Calculations on Sn2CoDy (#2) with r2SCAN meta-GGA yield a pressure coefficient dω/dp of the highest optical phonon of 3.5 cm-1/GPa, a Gruneisen parameter of the highest phonon mode of 1.03, a lowest mode gamma of vibrations at 50 cm-1 or higher of 0.7 and a K of 77 GPa.

With r²SCAN with HSE06 band edges, we obtain for N replacing O in Ti4BaO9 (#59) (site 4e at 0.25 0.6 0.94) a no-phonon line energy for electron trapping by the defect in charge state 0 of 2.51 eV, a Franck–Condon relaxation energy on electron trapping by the 0 charge state of 1.21 eV, a mean phonon energy of the q → q − 1 electron-capture transition with q = 0 of 66 meV, a lower bound on the Huang–Rhys factor S for electron capture in charge state 0 of 18.5, a classical electron capture barrier ΔEb (initial charge 0) of 0.35 eV and an emission peak energy for radiative electron capture in charge state 0 of 1.30 eV.

Calculations on Pd3Mo (#59) with r2SCAN meta-GGA yield a first-neighbor distance r(Mo–Pd) of 2.70 Å and a dNN(Pd–Pd) of 2.70 Å.

Calculations on Rh4Ni3Si (#139) with r2SCAN meta-GGA yield a Ni 3d partial density of states at the Fermi level per eV per Ni atom of 0.90, a Rh 4d partial density of states at the Fermi level per eV per Rh atom of 0.85 and a Si 3p partial density of states at the Fermi level per eV per Si atom of 0.080.

Calculations on a randomly mixed alloy of Sb2S0.75Se2.25 (#62) with HSE06 hybrid DFT yield an Ec(k) − E_VBM at zone-boundary k = (0.5, 0, 0) of 1.75 eV and a band gap from the valence band maximum to the conduction band edge near k = (0.04, 0.28, 0.01) of 1.85 eV.

With r2SCAN meta-GGA, we obtain for WAlCaSr2N5 (#2) a formation energy from the elements of -1.23 eV per atom.

With r2SCAN meta-GGA, we obtain for a (010) slab of simmonsite AlLiNa2F6 (outermost layer F, subsurface F) an ESS − EV (filled surface states) of 1.06 eV, an onset of empty surface states below the bulk CB edge of 0.50 eV and a mean of the two principal surface stresses (tension positive) of -0.1 N/m.

With r2SCAN meta-GGA, we obtain for Ta2NbRh (P42/mmc) a perceptual lightness L* of 85, a CIE a* of -1, a yellowness (b*) of -1 and a C*ab of 1.

Calculations on AlMg6S8 (#225) with r2SCAN meta-GGA yield a perceptual lightness L* of 38, a CIE a* of -2, a yellowness (b*) of -8 and a C*ab of 8.

Calculations on Ge3Bi2S6 (#160) with rVV10 yield a lowest q = 0 optical phonon frequency ν_opt (minus sign if imaginary) of 28.62 cm⁻¹.

With r²SCAN+rVV10, we obtain for a Pd(111) coating on YOF(0001) (remark: this method failed a lab check: a work of adhesion's change between two substrates) an interfacial cleavage energy of 0.60 J/m², a W_adh (upper limit 2 × metal surface energy) of 0.60 J/m² and a wetting angle of 133 °.

With r2SCAN meta-GGA, we obtain for PtSc2Ge2 (#12) a germanium 4p occupation number per atom of 3.2 and an occupied Ge 4p band centre relative to EF of -3.58 eV.

Calculations on BiSr2Cs2P (#99) with r²SCAN shifted to the HSE06 gap + spin-orbit coupling yield a calculated offset of the absorption onset above the band gap of 0.35 eV, a direct absorption onset at α = 10 μm⁻¹ of 2.21 eV, a direct contribution to the absorption coefficient at 589 nm of 7.6 per μm and an ideal solar cell efficiency for a 0.5 μm thick absorber with direct absorption only of 25.3 %.

With HSE06+D3, we obtain for Fe8O15H6 (#5) a calculated minimum direct band gap of 3.42 eV, a ρ of 4.45 g/cc and an energy above the convex hull of competing phases of 50 meV/atom.

Calculations on the (100) surface of KLi2BO3 (Pnma) (ending in K over O, from the bulk band edges) with r2SCAN meta-GGA yield a surface electron affinity of -0.17 eV.

With HSE06+BSE, we obtain for HfRb2FBr5 (#107) an Eb (lowest direct exciton) of 1.295 eV, an EX (lowest bright state) of 3.376 eV and a refractive index n at 589 nm with electron-hole interaction of 1.967.

Calculations on SnGaMg2 (#123) with r2SCAN meta-GGA yield an optical absorption per unit volume of a small spherical particle in water between 400 and 700 nm of 8.3 μm²/μm³ and an optical absorption per unit volume of a small spherical particle in water between 700 and 1350 nm of 3.9 μm²/μm³.

With EV93, we obtain for HgBeSiGeAs4 (#82) (3 + 3 superlattice) an electron effective mass of 0.29 m₀.

Calculations on Sr6CdZrB6O18 (#148) with r2SCAN meta-GGA yield a rigidity modulus of 41 GPa and a modulus of elasticity of 105 GPa.

Calculations on Nb5Si3 on Si(111), with segregated S with r²SCAN with HSE06 band edges (remark: this method failed its lab check) yield a Schottky barrier height for electrons of 0.28 eV and a Schottky barrier height for holes of 0.84 eV.

Calculations on YMnIr (Imma) with r2SCAN meta-GGA yield an EFG Vzz (Y) of -1.15 ×10²¹ V/m², an EFG Vzz (Mn) of -5.38 ×10²¹ V/m², an EFG asymmetry (Mn) of 0.83, a size of the Mn NMR quadrupolar coupling CQ of 42.9 MHz and a highest nuclear quadrupole resonance frequency of manganese of 11.7 MHz.

Calculations on the TaS2(0001) [P63/mmc]/MgPSe3(0001) [R-3] interface with r²SCAN+rVV10 yield a shortest interfacial contact distance of 3.46 Å and a dipole potential step across the interface of 0.172 eV.

With HSE06 + spin-orbit coupling, we obtain for ZrBr (R-3m) an intrinsic carrier density at 300 K of 1.4e+19 cm^-3, an intrinsic carrier density at 600 K of 9.1e+19 cm^-3 and an intrinsic carrier density at 900 K of 1.9e+20 cm^-3.

With r²SCAN+rVV10, we obtain for C8H6Br2N2S (#29) a calculated electronic band gap of 2.21 eV.